{"compound": "AlGeSe", "space_group": "#166", "method": "r²SCAN+rVV10 shifted to the HSE06 gap", "computed absorption onset relative to the band gap [eV]": 0.49, "absorption threshold for vertical transitions at α = 10 μm⁻¹ [eV]": 2.86, "direct absorption coefficient at 589 nm [per μm]": 1.4, "ideal PCE at 0.5 μm absorber thickness (direct transitions only) [%]": 19.2}
{"compound": "LiCaUN3", "space_group": "#11", "method": "r²SCAN shifted to the HSE06 gap + SOC", "computed absorption onset relative to the band gap [eV]": 0.04, "absorption threshold for vertical transitions at α = 10 μm⁻¹ [eV]": 3.07, "direct absorption coefficient at 589 nm [per μm]": 0.00, "ideal PCE at 0.5 μm absorber thickness (direct transitions only) [%]": 13.5}